Calculated properties

Calculations on C$_7$H$_7$NO$_6$Zn (C2/c) with r²SCAN+rVV10 yield a vibrational entropy at 50 K of 22 J/(mol K), a vibrational entropy at 100 K of 73 J/(mol K), a vibrational entropy at 200 K of 172 J/(mol K), a vibrational entropy at 298 K of 257 J/(mol K), a vibrational entropy at 600 K of 471 J/(mol K) and a vibrational entropy at 1000 K of 680 J/(mol K). Calculations on AlCa$_3$N$_3$ (Cmce) with r2SCAN meta-GGA yield a vibrational entropy at 50 K of 6.3 J/(mol K), a vibrational entropy at 100 K of 29.4 J/(mol K), a vibrational entropy at 200 K of 87.5 J/(mol K), a vibrational entropy at 298 K of 137.2 J/(mol K), a vibrational entropy at 600 K of 244.3 J/(mol K) and a vibrational entropy at 1000 K of 329.7 J/(mol K). Calculations on PdBa (Cmcm) with r2SCAN meta-GGA yield a vibrational entropy at 50 K of 24.4 J/(mol K), a vibrational entropy at 100 K of 52.6 J/(mol K), a vibrational entropy at 200 K of 85.4 J/(mol K), a vibrational entropy at 298 K of 105.0 J/(mol K), a vibrational entropy at 600 K of 139.6 J/(mol K) and a vibrational entropy at 1000 K of 165.2 J/(mol K). With r2SCAN meta-GGA, we obtain for AgCu$_7$ (I4/mmm) a vibrational entropy at 50 K of 22.4 J/(mol K), a vibrational entropy at 100 K of 86.4 J/(mol K), a vibrational entropy at 200 K of 196.0 J/(mol K), a vibrational entropy at 298 K of 269.6 J/(mol K), a vibrational entropy at 600 K of 404.8 J/(mol K) and a vibrational entropy at 1000 K of 505.6 J/(mol K). Calculations on Mn$_2$Ba$_2$O$_5$ (Imma) with r²SCAN+U yield a vibrational entropy at 50 K of 20.7 J/(mol K), a vibrational entropy at 100 K of 68.4 J/(mol K), a vibrational entropy at 200 K of 162.9 J/(mol K), a vibrational entropy at 298 K of 235.8 J/(mol K), a vibrational entropy at 600 K of 380.7 J/(mol K) and a vibrational entropy at 1000 K of 492.3 J/(mol K). With r2SCAN meta-GGA, we obtain for Na$_2$Zn(SeO$_4$)$_2$·2H$_2$O (P$\bar{1}$) a vibrational entropy at 50 K of 28 J/(mol K), a vibrational entropy at 100 K of 101 J/(mol K), a vibrational entropy at 200 K of 238 J/(mol K), a vibrational entropy at 298 K of 350 J/(mol K), a vibrational entropy at 600 K of 595 J/(mol K) and a vibrational entropy at 1000 K of 802 J/(mol K). With r²SCAN+rVV10, we obtain for Rb$_2$P$_2$S$_6$ (Immm) a vibrational entropy at 50 K of 57 J/(mol K), a vibrational entropy at 100 K of 134 J/(mol K), a vibrational entropy at 200 K of 250 J/(mol K), a vibrational entropy at 298 K of 331 J/(mol K), a vibrational entropy at 600 K of 492 J/(mol K) and a vibrational entropy at 1000 K of 616 J/(mol K). With r2SCAN meta-GGA, we obtain for CrB-type ScSi a vibrational entropy at 50 K of 1.4 J/(mol K), a vibrational entropy at 100 K of 9.0 J/(mol K), a vibrational entropy at 200 K of 29.2 J/(mol K), a vibrational entropy at 298 K of 45.6 J/(mol K), a vibrational entropy at 600 K of 78.0 J/(mol K) and a vibrational entropy at 1000 K of 103.0 J/(mol K). Calculations on orthorhombic BaTiOF₄ (Pbcm, no. 57) with r2SCAN meta-GGA yield a vibrational entropy at 50 K of 18.2 J/(mol K), a vibrational entropy at 100 K of 55.3 J/(mol K), a vibrational entropy at 200 K of 123.9 J/(mol K), a vibrational entropy at 298 K of 177.8 J/(mol K), a vibrational entropy at 600 K of 287.7 J/(mol K) and a vibrational entropy at 1000 K of 373.8 J/(mol K). Calculations on CrFeF$_6$ (R$\bar{3}$) with r²SCAN+U yield a vibrational entropy at 50 K of 8.0 J/(mol K), a vibrational entropy at 100 K of 37.6 J/(mol K), a vibrational entropy at 200 K of 107.2 J/(mol K), a vibrational entropy at 298 K of 166.4 J/(mol K), a vibrational entropy at 600 K of 289.6 J/(mol K) and a vibrational entropy at 1000 K of 388.0 J/(mol K). With r²SCAN+rVV10, we obtain for Sr3TeS2 (P-3m1) a vibrational entropy at 50 K of 26.4 J/(mol K), a vibrational entropy at 100 K of 83.4 J/(mol K), a vibrational entropy at 200 K of 169.2 J/(mol K), a vibrational entropy at 298 K of 225.6 J/(mol K), a vibrational entropy at 600 K of 327.6 J/(mol K) and a vibrational entropy at 1000 K of 403.8 J/(mol K). Calculations on YP$_5$ (P2$_1$/m) with r2SCAN meta-GGA yield a vibrational entropy at 50 K of 9.0 J/(mol K), a vibrational entropy at 100 K of 36.6 J/(mol K), a vibrational entropy at 200 K of 95.4 J/(mol K), a vibrational entropy at 298 K of 142.2 J/(mol K), a vibrational entropy at 600 K of 237.6 J/(mol K) and a vibrational entropy at 1000 K of 312.0 J/(mol K).